| formula | symmetry | method | result |
|---|---|---|---|
| C<sub>13</sub>H<sub>18</sub>N<sub>2</sub>O<sub>4</sub>S | #2 | r²SCAN+rVV10 | hole effective mass at 2° from the normal to the ac plane 9.0 m_0; hole mass 2° off the a-axis 31 m_0 |
| Ca<sub>2</sub>TiTaO<sub>6</sub> (calcium titanium tantalum oxide) | #12 | r²SCAN+U | c-axis hole effective mass 1.9 m_0; b-axis hole mass m<sub>h</sub>,b 2.3 m_0 |
| Cs<sub>3</sub>Zn<sub>2</sub>PaO<sub>6</sub> (cesium zinc protactinium oxide) | #164 | DFT-r2SCAN | m<sub>h</sub> (∥ ab) 1.5 m_0; c-axis hole effective mass 7.2 m_0 |
| KGdSe<sub>4</sub> (potassium gadolinium selenide) | #125 | r²SCAN+rVV10 | m<sub>h</sub> (∥ ab) 0.34 m_0; c-axis hole effective mass 36 m_0 |
| RbF<sub>3</sub> (rubidium fluoride) | #19 | DFT-r2SCAN | b-axis hole mass m<sub>h</sub>,b 11 m_0 |
| Bi<sub>4</sub>(Te<sub>2</sub>O<sub>10</sub>)(IO<sub>3</sub>)<sub>2</sub>Cl<sub>2</sub> | #9 | DFT-r2SCAN | c-axis hole effective mass 2.5 m_0; b-axis hole mass m<sub>h</sub>,b 23 m_0 |
| Sr<sub>2</sub>InRuO<sub>6</sub> (strontium indium ruthenium oxide) | #12 | DFT-r2SCAN | hole mass 20° off [101] 2.0 m_0; b-axis hole mass m<sub>h</sub>,b 2.9 m_0; hole mass 14° off [10−1] 3.5 m_0 |
| BaPTe<sub>3</sub> | #14 | r²SCAN+rVV10 | c-axis hole effective mass 0.94 m_0; b-axis hole mass m<sub>h</sub>,b 1.5 m_0; effective hole mass m<sub>h</sub> along the reciprocal axis a* 2.1 m_0 |
| Rb4Au6S5 | P-62c | r²SCAN+rVV10 | m<sub>h</sub> (∥ ab) 3.8 m_0; c-axis hole effective mass 3.9 m_0 |
| Eu<sub>3</sub>Zn<sub>2</sub>Sb<sub>3</sub>O<sub>14</sub> | #166 | DFT-r2SCAN | m<sub>h</sub> (∥ ab) 3.1 m_0; c-axis hole effective mass 6.9 m_0 |
| Zn<sub>4</sub>MnTe<sub>5</sub> (zinc manganese telluride) | #82 | r²SCAN+rVV10 | m<sub>h</sub> (∥ ab) 0.73 m_0; c-axis hole effective mass 0.63 m_0 |
| LiTlGa<sub>2</sub>Cl<sub>8</sub> (lithium thallium gallium chloride) | #148 | r²SCAN+rVV10 | m<sub>h</sub> (∥ ab) 7.9 m_0; c-axis hole effective mass 6.7 m_0 |
| Ag<sub>3</sub>PS<sub>3</sub> | #15 | DFT-r2SCAN | b-axis hole mass m<sub>h</sub>,b 0.89 m_0; m<sub>h</sub>* (∥ a) 1.3 m_0; hole effective mass m<sub>h</sub>* normal to the (001) plane 2.4 m_0 |
| Li<sub>2</sub>FePuO<sub>6</sub> (lithium iron plutonium oxide) | #146 | r²SCAN+U | m<sub>h</sub> (∥ ab) 4.6 m_0; c-axis hole effective mass 2.3 m_0 |
| RbVSe<sub>2</sub> (rubidium vanadium selenide) | #70 | r²SCAN+rVV10 | m<sub>h</sub>* (∥ a) 1.6 m_0; c-axis hole effective mass 12 m_0; b-axis hole mass m<sub>h</sub>,b 14 m_0 |
| Na4Ag2BiP | Amm2 | DFT-r2SCAN | m<sub>h</sub>* (∥ a) 0.41 m_0; b-axis hole mass m<sub>h</sub>,b 0.60 m_0; c-axis hole effective mass 1.5 m_0 |